| crystal | space group | functional | remark | result |
|---|---|---|---|---|
| DyBi2O4I | P4/mmm, #123 | r2SCAN | - | elastic modulus c11 169 GPa; elastic modulus c12 83.7 GPa; elastic modulus c13 33.6 GPa; elastic modulus c33 84.9 GPa; elastic modulus c44 28.2 GPa; elastic modulus c66 82.5 GPa |
| ScMoC2 | R-3m, #166 | r2SCAN | - | elastic modulus c11 511 GPa; elastic modulus c12 120 GPa; elastic modulus c13 144 GPa; elastic modulus c33 472 GPa; elastic modulus c44 188 GPa; elastic modulus c14 34.3 GPa |
| NdOs4B4 | P4_2/n, #86 | r2SCAN | - | elastic modulus c11 370 GPa; elastic modulus c12 224 GPa; elastic modulus c13 194 GPa; elastic modulus c33 490 GPa; elastic modulus c44 127 GPa; elastic modulus c66 131 GPa |
| Sc3SnB | Pm-3m | r2SCAN | - | elastic modulus c11 206 GPa; elastic modulus c12 28.9 GPa; elastic modulus c44 66.8 GPa |
| La2CoC4 | Ibam, #72 | r2SCAN | - | elastic modulus c11 181 GPa; elastic modulus c12 106 GPa; elastic modulus c13 60.7 GPa; elastic modulus c22 157 GPa; elastic modulus c23 54.6 GPa; elastic modulus c33 254 GPa |
| FeZrF6 | P-1, #2 | r2SCAN+U | - | elastic modulus c44 27.6 GPa; elastic modulus c55 24.4 GPa; elastic modulus c66 16.6 GPa; elastic modulus c14 16.9 GPa; elastic modulus c15 -6.9 GPa; elastic modulus c16 -4.8 GPa |
| Sc2Mn4Al3C3 | C2/c, #15 | r2SCAN | - | elastic modulus c46 1.7 GPa |
| LaPdScSe3 | P2_1/m, #11 | r2SCAN | - | elastic modulus c44 30.1 GPa; elastic modulus c55 23.6 GPa; elastic modulus c66 49.8 GPa; elastic modulus c15 -9.7 GPa; elastic modulus c25 -2.2 GPa; elastic modulus c35 2.4 GPa |
| HfMnRu2 | P4/mmm, #123 | r2SCAN | - | elastic modulus c11 349 GPa; elastic modulus c12 110 GPa; elastic modulus c13 142 GPa; elastic modulus c33 327 GPa; elastic modulus c44 119 GPa; elastic modulus c66 94.3 GPa |
| PbBi6PtI12 | R-3, #148 | r2SCAN+rVV10 | - | elastic modulus c11 24.6 GPa; elastic modulus c12 7.8 GPa; elastic modulus c13 9.5 GPa; elastic modulus c33 24.6 GPa; elastic modulus c44 9.2 GPa; elastic modulus c14 4.7 GPa |
| ScGeSe | P4/nmm, #129 | r2SCAN | - | elastic modulus c11 174 GPa; elastic modulus c12 55.7 GPa; elastic modulus c13 44.0 GPa; elastic modulus c33 129 GPa; elastic modulus c44 34.0 GPa; elastic modulus c66 82.3 GPa |
| HfCoIr | Imma, #74 | r2SCAN | - | elastic modulus c11 378 GPa; elastic modulus c12 121 GPa; elastic modulus c13 186 GPa; elastic modulus c22 388 GPa; elastic modulus c23 140 GPa; elastic modulus c33 342 GPa |
| ThCoC2 | Amm2, #38 | r2SCAN | - | elastic modulus c11 298 GPa; elastic modulus c12 115 GPa; elastic modulus c13 104 GPa; elastic modulus c22 360 GPa; elastic modulus c23 191 GPa; elastic modulus c33 314 GPa |
| Mg2ZnSb2 | Ibam, #72 | r2SCAN | - | elastic modulus c11 72.4 GPa; elastic modulus c12 28.7 GPa; elastic modulus c13 35.0 GPa; elastic modulus c22 75.5 GPa; elastic modulus c23 47.9 GPa; elastic modulus c33 66.9 GPa |
| ilmenite cobalt titanate | - | r2SCAN+U | - | elastic modulus c15 2.1 GPa |
| K3B3O4(OH)4·2H2O | Cmc21 | r2SCAN | - | elastic modulus c44 9.5 GPa; elastic modulus c55 12.2 GPa; elastic modulus c66 19.4 GPa |
| C8H16Ba2O14 | P-1, #2 | r2SCAN+rVV10 | - | elastic modulus c45 -1.9 GPa; elastic modulus c46 0.6 GPa; elastic modulus c56 -2.2 GPa |
| CaMg2WN4 | Pmn21 | r2SCAN | - | elastic modulus c11 200 GPa; elastic modulus c12 115 GPa; elastic modulus c13 96.2 GPa; elastic modulus c22 163 GPa; elastic modulus c23 72.2 GPa; elastic modulus c33 147 GPa |
| lithium hexafluorophosphate | R-3, #148 | r2SCAN | - | elastic modulus c15 -2.8 GPa |
| Ni3Pt3Al2 | Pmmm, #47 | r2SCAN | - | elastic modulus c44 130 GPa; elastic modulus c55 128 GPa; elastic modulus c66 143 GPa |
| Ti3NbZn | C2/m, #12 | r2SCAN | - | elastic modulus c44 48.3 GPa; elastic modulus c55 42.8 GPa; elastic modulus c66 21.0 GPa; elastic modulus c15 -7.5 GPa; elastic modulus c25 6.7 GPa; elastic modulus c35 -3.5 GPa |
| Ti4FeCo | Cmmm, #65 | r2SCAN | - | elastic modulus c11 214 GPa; elastic modulus c12 85.8 GPa; elastic modulus c13 106 GPa; elastic modulus c22 221 GPa; elastic modulus c23 85.7 GPa; elastic modulus c33 214 GPa |
| Mg2Fe3Sn | R-3m, #166 | r2SCAN | - | elastic modulus c11 157 GPa; elastic modulus c12 53.4 GPa; elastic modulus c13 54.1 GPa; elastic modulus c33 173 GPa; elastic modulus c44 52.1 GPa; elastic modulus c14 7.8 GPa |
| La2IrO5 | I4/m | r2SCAN | - | elastic modulus c16 -8.4 GPa |
| NdNi2Ge2 | I4/mmm | r2SCAN | - | elastic modulus c11 219 GPa; elastic modulus c12 63.5 GPa; elastic modulus c13 90.7 GPa; elastic modulus c33 176 GPa; elastic modulus c44 55.8 GPa; elastic modulus c66 44.0 GPa |
| AsP | P2_1/m, #11 | r2SCAN+rVV10 | - | elastic modulus c46 -2.2 GPa |
| Ti2Ru3Sb2 | R3m | r2SCAN | - | elastic modulus c11 329 GPa; elastic modulus c12 133 GPa; elastic modulus c13 126 GPa; elastic modulus c33 313 GPa; elastic modulus c44 86.3 GPa; elastic modulus c14 3.3 GPa |
| Ta4NbGeB2 | I4/mcm, #140 | r2SCAN | - | elastic modulus c11 479 GPa; elastic modulus c12 123 GPa; elastic modulus c13 144 GPa; elastic modulus c33 424 GPa; elastic modulus c44 178 GPa; elastic modulus c66 151 GPa |
| Sr3HfV2O9 | C2, #5 | r2SCAN+U | - | elastic modulus c44 102 GPa; elastic modulus c55 106 GPa; elastic modulus c66 100 GPa; elastic modulus c15 -3.4 GPa; elastic modulus c25 11.0 GPa; elastic modulus c35 4.3 GPa |
| LTO Nd2NiO4 | - | r2SCAN+U | - | elastic modulus c44 73.4 GPa; elastic modulus c55 107 GPa; elastic modulus c66 68.0 GPa |
| YWN3 | Pmc21 | r2SCAN | - | elastic modulus c11 343 GPa; elastic modulus c12 182 GPa; elastic modulus c13 130 GPa; elastic modulus c22 270 GPa; elastic modulus c23 71.4 GPa; elastic modulus c33 202 GPa |
| Ca(BF4)F | C2/c, #15 | r2SCAN | elastically unstable | elastic modulus c11 72.9 GPa; elastic modulus c12 3.7 GPa; elastic modulus c13 32.3 GPa; elastic modulus c22 9.3 GPa; elastic modulus c23 3.3 GPa; elastic modulus c33 51.5 GPa |